| Formula | Space group | Case | Functional | Seebeck coefficient at 300 K (doping 1e+18 per cm³) [μV/K] | Seebeck coefficient at 300 K (doping 1e+19 per cm³) [μV/K] | Seebeck coefficient at 300 K (doping 1e+20 per cm³) [μV/K] | Seebeck coefficient at 300 K (doping 1e+21 per cm³) [μV/K] |
|---|---|---|---|---|---|---|---|
| NaCsS | P4/nmm | CB electrons | r2SCAN with spin–orbit coupling | -479 | -284 | -118 | -25 |
| PtSnO4 | I41md | electrons | HSE06 with spin–orbit coupling | -486 | -290 | -122 | -61 |